First-principles data

Compound  Symmetry  Method  Result
Mg6ZnCrO8  P4/mmm  r²SCAN+U  mean Bader charge (Mg) 1.75 e; mean Bader charge (Zn) 1.28 e; mean Bader charge (Cr) 1.41 e; mean Bader charge (O) -1.65 e
Co2HfGa  P4/mmm  r2SCAN  mean Bader charge (Co) -0.73 e; mean Bader charge (Hf) 1.46 e; mean Bader charge (Ga) 0.00 e
Rb2OsO3  P63/m  r²SCAN+rVV10  mean Bader charge (Rb) 0.86 e; mean Bader charge (Os) 1.46 e; mean Bader charge (O) -1.06 e
Cu2NiS3  Cc  r2SCAN  mean Bader charge (Cu) 0.64 e; mean Bader charge (Ni) 0.70 e; mean Bader charge (S) -0.66 e
Sc2Ni2Ga  C2/c  r2SCAN  mean Bader charge (Sc) 1.51 e; mean Bader charge (Ni) -1.16 e; mean Bader charge (Ga) -0.69 e
Cr(BF4)F  C2/c  r²SCAN+U  mean Bader charge (Cr) 1.64 e; mean Bader charge (B) 2.52 e; mean Bader charge (F) -0.83 e
θ-TaN  -  r2SCAN  mean Bader charge (Ta) 1.66 e; mean Bader charge (N) -1.66 e
Sc2TaC3  C2/m  r2SCAN  mean Bader charge (Sc) 1.73 e; mean Bader charge (Ta) 2.09 e; mean Bader charge (C) -1.85 e
ScMn2B2  I4/mmm  r2SCAN  mean Bader charge (Sc) 1.63 e; mean Bader charge (Mn) 0.29 e; mean Bader charge (B) -1.10 e
Fr2AgNbS4  Fddd  r²SCAN+rVV10  mean Bader charge (Fr) 0.84 e; mean Bader charge (Ag) 0.33 e; mean Bader charge (Nb) 1.88 e; mean Bader charge (S) -0.97 e
YAu9Zn3  C2/m  r2SCAN  mean Bader charge (Y) 1.93 e; mean Bader charge (Au) -0.41 e; mean Bader charge (Zn) 0.58 e
BaAl4Te7  Pmn21  r²SCAN+rVV10  mean Bader charge (Ba) 1.51 e; mean Bader charge (Al) 1.99 e; mean Bader charge (Te) -1.35 e
Bi2WO6  C2/m  r2SCAN  mean Bader charge (Bi) 2.03 e; mean Bader charge (W) 3.12 e; mean Bader charge (O) -1.19 e
AmTiO3Cl  C2/m  r2SCAN  mean Bader charge (Am) 2.10 e; mean Bader charge (Ti) 2.34 e; mean Bader charge (O) -1.23 e; mean Bader charge (Cl) -0.74 e
SrCa3Ti4O12  Pm  r2SCAN  mean Bader charge (Sr) 1.61 e; mean Bader charge (Ca) 1.61 e; mean Bader charge (Ti) 2.34 e; mean Bader charge (O) -1.32 e
V6Si5  Ibam  r2SCAN  mean Bader charge (V) 0.85 e; mean Bader charge (Si) -1.02 e
C4H8N3O3P  P21  r²SCAN+rVV10  mean Bader charge (C) 0.70 e; mean Bader charge (H) 0.26 e; mean Bader charge (P) 3.66 e; mean Bader charge (O) -1.52 e; mean Bader charge (N) -1.33 e
SrCaRhP  Amm2  r2SCAN  mean Bader charge (Sr) 1.29 e; mean Bader charge (Ca) 1.36 e; mean Bader charge (Rh) -1.24 e; mean Bader charge (P) -1.41 e
Bi4F15  R-3c  r2SCAN  mean Bader charge (Bi) 2.58 e; mean Bader charge (F) -0.69 e
KNaZrCl6  P-31c  r²SCAN+rVV10  mean Bader charge (K) 0.88 e; mean Bader charge (Na) 0.88 e; mean Bader charge (Zr) 2.48 e; mean Bader charge (Cl) -0.71 e
AuF  Pnma  r²SCAN+rVV10  mean Bader charge (Au) 0.60 e; mean Bader charge (F) -0.60 e
luzonite-type InGa3P4  P-43m  r2SCAN  mean Bader charge (In) 0.94 e; mean Bader charge (Ga) 0.92 e; mean Bader charge (P) -0.92 e
SrHF  P4/nmm  r2SCAN  mean Bader charge (Sr) 1.63 e; mean Bader charge (H) -0.76 e; mean Bader charge (F) -0.87 e
Na2In2(HPO4)4·H2O  P-1  r2SCAN  mean Bader charge (Na) 0.91 e; mean Bader charge (In) 2.14 e; mean Bader charge (H) 0.65 e; mean Bader charge (P) 3.89 e; mean Bader charge (O) -1.50 e